Simulation summary

[r2SCAN with HSE06 band edges] RbAg3S2 (space group C2/m), Dy on Ag's site, site 4i at 0.4 0 0.35, in the growth that favours it most (remark: further charges may be stable): formation energy at the VBM for charge state +2 = 0.45 eV, formation energy at the VBM for charge state +1 = 1.51 eV, formation energy at the VBM for charge state 0 = 2.63 eV
[r2SCAN] E-type Ho₂O₇Si₂ (space group Pnma, no. 62): energy offset between the first and second valence bands = 0.00 eV
[r2SCAN] orthorhombic Ga₂InPd (space group Cmcm, no. 63): B0 = 92 GPa
[r2SCAN] monoclinic Ag₄Pd₂Sr₃ (space group C2/m, no. 12): mean net atomic charge of Sr from Bader analysis = 1.40 e, mean net atomic charge of Pd from Bader analysis = -0.95 e, mean net atomic charge of Ag from Bader analysis = -0.58 e
[HSE06] interfacial B occupying an Ge-or-Si site in the Ti₅Si₃(0001)/Si₀.₅Ge₀.₅(111) contact, 1.88×10¹⁴ per cm² (remark: another sort of site lies lower; an idealized interface; the same calculation in r2SCAN failed its lab check): ΦBn = 0.56 eV, Schottky barrier height for holes = 0.36 eV
[r2SCAN+rVV10] AlC4N2H4Br3 (space group C2/c): rigidity modulus = 8.6 GPa, Young's modulus of elasticity = 21.9 GPa, Poisson's ratio (μ) = 0.28, crystallographic density Dx = 2.74 g/cm3, incompressibility K = 13.7 GPa, universal anisotropy index A^U = 5.2
[r2SCAN+rVV10] monoclinic SnTa₂Te₄ (space group P2₁/c, no. 14): Sn-5s N(EF) per eV per Sn atom = 0.004, Sn-5p N(EF) per eV per Sn atom = 0.016, Ta-5d N(EF) per eV per Ta atom = 0.065, Te-5s N(EF) per eV per Te atom = 0.001, Te-5p N(EF) per eV per Te atom = 0.013
[r2SCAN] tetragonal Ni₂SnZr₂(110) surface (space group P4/mbm, no. 127), 2 Sn termination above Zr: work function φ = 4.65 eV
[HSE06] amorphous HfO2, Zn on Hf's site (remark: this method missed its lab check; a learned potential made the glass): SD of vertical charge transition level from E_VBM across defect sites (q: -1 → -2) = 0.28 eV
[RPA+ on HSE06's orbitals] fluorite-type CaF₂, calcium vacancy hopping, -2 charge state (remark: not checked against measurements): single-hop diffusion barrier at the shortest hop distance of 3.85 Å = 2.29 eV
[r2SCAN+rVV10] orthorhombic Cs₈Sb₂Te (space group Immm, no. 71): linear pressure coefficient of Eg = 75.7 meV/GPa, computed hydrostatic deformation potential of the gap (dE_g/dlnV) = -0.92 eV, computed aV (lowest direct gap) = -1.52 eV, incompressibility K = 12.1 GPa
[DD-r2SCANH] MgMnSe2 (space group Cm) (remark: not the ground state): largest atomic spin magnetic moment = 4.589 μ_B
[r2SCAN shifted to the HSE06 gap] rhombohedral IO₆Rb₂Sc (space group R-3m, no. 166): long-wavelength refractive index = 1.84, optical permittivity ε_opt = 3.37, n(589 nm) = 1.87, long-wavelength birefringence = 0.053, 589 nm birefringence = 0.059, νd = 37
[PET-OMAD-S (machine-learned potential)] trigonal CoH₆K₂Mg (space group P-3m1, no. 164), at 7.5 GPa: mean atomic volume = 11.0 Å3/atom
[HSE06] Zr substituting for Ti at the interface between C49-TiSi₂(010) and Si₀.₅Ge₀.₅(001), 1.62×10¹⁴ per cm² (remark: an idealized interface; the same calculation in r2SCAN failed its lab check): ΦBn = 0.51 eV, Schottky barrier height for holes = 0.42 eV
[r2SCAN] tetragonal Pt₂SrZn₂ (space group P4/nmm, no. 129): Sr-4d N(EF) per eV per Sr atom = 0.32, Pt-5d N(EF) per eV per Pt atom = 0.15, Zn-3d N(EF) per eV per Zn atom = 0.007